First-principles data

| crystal | symmetry | system | experiment | functional | remark | result |
|---|---|---|---|---|---|---|
| Pb3CdSe3Te | R3m | - | - | optB88-vdW | - | hole conductivity effective mass (directional harmonic mean) 0.316 m0; modulus of rigidity (Hill average) 18.73 GPa; isotropic Young's modulus in the Voigt–Reuss–Hill (VRH) scheme 49.50 GPa; C11 67.46 GPa; C12 37.10 GPa |
| La4CuIn3 | Pmm2 | +0.5% uniaxial strain along [010] | - | HSE06 | - | volume per atom 31.4 Å³/atom |
| CrIr2Zn2 | I4/mmm | - | - | r2SCAN + SOC | - | m_orb(Cr) for M ∥ c 0.056 Bohr magnetons; μ_orb of Cr (spins ∥ [110]) 0.046 Bohr magnetons |
| ordered PbZr0.8Ti0.2O3 | P1 | - | - | r2SCAN | - | volume per atom 14.1 Å³/atom |
| CrV3W | C2/m | - | - | r2SCAN | - | V 3d PDOS per atom integrated over occupied states 4.0; centre of gravity of the occupied V 3d states with respect to the Fermi energy -1.41 eV; W 5d PDOS per atom integrated over occupied states 5.0; centre of gravity of the occupied W 5d states with respect to the Fermi energy -2.49 eV; Cr 3d PDOS per atom integrated over occupied states 5.3; centre of gravity of the occupied Cr 3d states with respect to the Fermi energy -1.68 eV |
| Sr4P | Pm-3m | - | - | r2SCAN+rVV10 | - | site-projected magnetic moment of P 0.05 Bohr magnetons |
| BaSrIn2Al2Te8 | P422 | - | - | HSE06 | - | volume per atom 36.7 Å³/atom |
| Ca2Ga3Pt4 | Cmce | - | - | r2SCAN | - | Pt 5d PDOS per atom integrated over occupied states 9.1; centre of gravity of the occupied Pt 5d states with respect to the Fermi energy -3.49 eV; Ga 4s PDOS per atom integrated over occupied states 1.3; centre of gravity of the occupied Ga 4s states with respect to the Fermi energy -7.11 eV; Ga 4p PDOS per atom integrated over occupied states 2.4; centre of gravity of the occupied Ga 4p states with respect to the Fermi energy -3.72 eV |
| ordered Hf0.5Ti0.5Rh | P4/mmm | - | - | r2SCAN | - | lightness (L*) 74; redness (a*) 2; b* 1; colour coordinate C* (CIELAB) 2 |
| LaPdScSe3 | P2_1/m | - | - | r2SCAN + SOC | The undoped crystal's own electrons and holes change the coefficient by 10 μV/K or more up to 10²⁰ per cm³ at 300 K, up to 10²⁰ at 600 K and up to 10²⁰ at 900 K, and the second set's often at heavier doping and lower temperature too. Those values, of which some even have their sign reversed, hang on the overlap, and on giving electrons and holes the same relaxation time. r2SCAN can close a real gap. HSE06 gives these bands a gap of 0.21 eV | Seebeck coefficient S of the undoped material in its most conductive direction at 300 K 18 μV/K; Seebeck coefficient S of the undoped material in its most conductive direction at 600 K 5 μV/K; Seebeck coefficient S of the undoped material in its most conductive direction at 900 K -16 μV/K; Seebeck coefficient S of the undoped material at 300 K along the axis of second-highest conductivity -71 μV/K; Seebeck coefficient S of the undoped material at 600 K along the axis of second-highest conductivity -81 μV/K; Seebeck coefficient S of the undoped material at 900 K along the axis of second-highest conductivity -93 μV/K |
| sillimanite (Al2O5Si) | - | point defect N_{O}, on the 8d position, fractional coordinates 0.22, 0.01, 0.87 | - | r2SCAN with HSE06 band edges | further charges may be stable | zero-phonon transition energy for electron capture by the q = 0 defect 3.99 eV; d_FC (electron capture, initial charge state 0) 1.38 eV; average phonon energy for electron capture in charge state 0 89 meV; lower limit of the Huang-Rhys parameter for electron capture at q = 0 15.6; classical electron capture barrier for charge state 0 1.23 eV; E_em (radiative e⁻ capture, initial charge 0) 2.61 eV |
| P4/mmm MnGa (001) with a P6/mmm YSi2 (10-10) overlayer, fit 2 | - | - | - | r2SCAN+rVV10 | - | ideal work of separation (W_sep) 4.09 J m⁻²; minimum atom–atom distance between film and substrate 2.44 angstrom |
| WMnFeZn | F-43m | on the lattice of WMnFeAl | - | PBEsol | - | D(E) averaged from about 0.2 eV below to about 0.2 eV above E_F 0.919 states/eV per atom; ⟨v_F⟩ 1.847 10⁵ m/s; spin polarization around the Fermi energy -74.48 %; modulus of rigidity (Hill average) 113.2 GPa; isotropic Young's modulus in the Voigt–Reuss–Hill (VRH) scheme 296.2 GPa; C11 352.0 GPa |
| CrF3In | C2/m | - | - | r2SCAN+U+rVV10 shifted to the HSE06 gap | - | energy at which direct absorption first reaches 10 per micrometre 1.74 eV; ideal PCE at 0.5 μm absorber thickness (direct transitions only) 28.2 % |
| ordered CaZr0.5Ti0.5N2 | P2/m | - | - | r2SCAN | - | density of states effective mass for electrons 0.63 m0; effective density of states at the conduction band edge at 300 K 1.3e+19 per cm³; energy separation to the next conduction band 0.01 eV; m_h* 0.46 m0; valence-band density-of-states effective mass 0.59 m0; valence band effective density of states N_v at 300 K 1.1e+19 per cm³ |
| CGdPRu2 | Cmcm | - | - | r2SCAN | - | calculated band gap 0.00 eV |
| FeSc2Si2 | C2/m | - | - | r2SCAN | - | volume per atom 16.5 Å³/atom |
| BiInO3 | Pnma | - | - | r2SCAN | - | mean high-frequency relative permittivity 5.698; mean long-wavelength refractive index 2.387 |
| ZnHgTi2O6 | R3 | +1.2% uniaxial strain along [0001] | - | PBEsol | - | minimum optical phonon frequency ω_min at the Γ point (imaginary modes negative) 83.03 cm^-1; mean high-frequency relative permittivity 6.530; mean long-wavelength refractive index 2.555; n_e − n_o -0.169 |
| Al3Hf2 | Fdd2 | (110) facet | - | r2SCAN | - | E_surf 2.05 J m⁻² |
| Bi2CdSr | I4/mmm | - | - | r2SCAN+rVV10 | - | absorption cross section per unit volume of a small sphere in water from 400 to 700 nm 10 μm²/μm³; absorption cross section per unit volume of a small sphere in water from 700 to 1350 nm 9.3 μm²/μm³ |
| C3Mg2 | C2/m | - | - | r2SCAN | - | average frequency weighted by the Mg partial VDOS 264 cm^-1; average frequency weighted by the C partial VDOS 660 cm^-1 |
| Na2IrF6 | P42/mnm | - | - | r2SCAN | - | valence band effective density of states N_v at 300 K 7.6e+20 per cm³; energy separation to the next valence band of the same spin 0.00 eV; separation of the valence-band edges of the two spin channels 0.30 eV |
| ordered Hg0.4Cd0.6Se0.2S0.8 | I-4m2 | - | - | r2SCAN + SOC | The undoped crystal's own electrons and holes change the coefficient by 10 μV/K or more up to 10¹⁸ per cm³ at 600 K and up to 10¹⁹ at 900 K, and the second set's often at heavier doping and lower temperature too. Those values, of which some even have their sign reversed, hang on the gap, and on giving electrons and holes the same relaxation time. r2SCAN usually makes a gap too narrow | n_i(300 K) 3.5e+14 per cm³; n_i(600 K) 1.5e+17 per cm³; n_i(900 K) 1.4e+18 per cm³ |
| O3Pb2Rb2 | I2_13 | - | - | G₀W₀@r2SCAN (with r2SCAN's spin-orbit coupling added) | - | calculated E_g,dir − E_g (G0W0+SOC) 0.00 eV |
| AgCd2GaS2Se2 | Cm | temperature: 600, carriers: electrons, doping: 19 | - | r2SCAN's bands with HSE06's correction to the gap (with spin-orbit coupling) | - | calculated band-gap energy (incl. SOC) 0.97 eV |
| CdCsLaTe3 | Cmcm | - | - | r2SCAN+rVV10 shifted to the HSE06 gap | - | calculated blueshift of the absorption onset from the bandgap 0.18 eV; energy at which direct absorption first reaches 10 per micrometre 3.01 eV; α_direct at λ = 589 nm 0.00 per μm; ideal PCE at 0.5 μm absorber thickness (direct transitions only) 10.1 % |
| Rb2ThBr2Cl4 | I4/mmm | - | - | r2SCAN + SOC | - | spin splitting ΔE_VB 0.00 meV; spin-splitting coefficient α_VB 0.00 eV Å; magnitude of the conduction-band spin splitting 0.00 meV; spin-splitting parameter α of the conduction band 0.00 eV Å |
| FeRbS2 | C2/c | - | density = 3.21 g/cm³ (X-ray density, X-ray diffraction) | r2SCAN+rVV10 | - | modulus of rigidity 10.6 GPa; E-modulus 27.4 GPa; negative ratio of transverse to axial strain 0.30; volumetric mass density 3.27 g/cc; bulk modulus B 21.1 GPa; universal anisotropy factor A_U 4.4 |
| GdTe | Fm-3m | - | - | r2SCAN+rVV10 | - | maximum spin moment within an atomic sphere 7.15 Bohr magnetons |
| Bi2CrMoO6 | R3 | - | - | r2SCAN | - | modulus of rigidity 51 GPa; E-modulus 135 GPa |
| melt-quenched amorphous B40Mo34W16Ti10 | - | - | - | r2SCAN | a learned potential made the glass | specific mass 9.77 g/cc |